At the r2SCAN level, MgTaON in P63mc shows a total moment μ_tot of 0.00 μB per formula unit.
At the r2SCAN level, MgCd in P4/mmm, No. 123 shows a magnetic moment per formula unit of 0.00 μB.